Simulation summary

1. Ga2 Ge1 Te1 (I$\bar{4}$2d, tetragonal), carriers: holes: HSE06 with spin-orbit coupling where it matters, at 300 K density-of-states mass of the holes in HSE06 0.28 mₑ
2. Cu2ZnSiTe2Se2 (C2), carriers: holes: HSE06 with spin-orbit coupling where it matters, at 300 K density-of-states mass of the holes in HSE06 0.42 mₑ
3. Cd2 S3 Zn1 (Imm2, orthorhombic): HSE06 with spin-orbit coupling where it matters, at 300 K density-of-states mass of the holes in HSE06 1.03 mₑ